Computed values

According to PBEsol against the same structure, LaB3O6 (C2/c) (compare: structure) has an energy in PBEsol above the lower structure in its try's report of 29 meV per atom.
At the DFT (r2SCAN) level, MgCu2-type ScNi2 shows a shear modulus of 67.3 GPa and a Young's modulus of 177 GPa.